Computed values

Q: What does DFT (r2SCAN) give for CrCoP2 (No. 11)?
A: The total spin moment is 0.00 μB per formula unit.

Task: estimate the DFT (r2SCAN) result for Y3Sc4Zr3Rh6B14 (No. 191).
Answer: magnetic moment 0.00 μB/formula unit

Q: What does DFT (r2SCAN) give for W7Ge (No. 229) (remark: the magnetic order is undecided)?
A: The magnetic moment is 0.63 μB/formula unit.

Task: estimate the DFT (r2SCAN) result for Sc4Hf3O12 (No. 2).
Answer: net magnetisation 0.00 μB per formula unit

Task: estimate the DFT (r2SCAN) result for PbY2S4 (No. 63).
Answer: total magnetic moment per formula unit 0.00 μB

Q: What does r2SCAN+rVV10 give for In3AlAs4 (No. 215)?
A: The total spin moment is 0.00 μB per formula unit.

Task: estimate the DFT (PBEsol) result for CoCu3 (Pm-3m) (remark: another spin order may be lower).
Answer: total spin moment per formula unit 1.34 μB

Q: What does r2SCAN+U+rVV10 give for Cs3Cu2Cl7 (No. 68)?
A: The total magnetic moment is 0.00 μB/formula unit.

Task: estimate the BEEF-vdW result for Cu2Ni3Pd2 (No. 8) (remark: another spin order may be lower).
Answer: total spin moment per formula unit 2.02 μB

Q: What does DFT (r2SCAN) give for CoGeAs (No. 14) (remark: the magnetic order is undecided)?
A: The magnetic moment is 0.00 μB/formula unit.

Task: estimate the r2SCAN+rVV10 result for GaAlAsP (No. 24).
Answer: magnetic moment 0.00 μB per formula unit

Task: estimate the r2SCAN+rVV10 result for In3SbS2 (No. 36).
Answer: net moment 0.00 μB/formula unit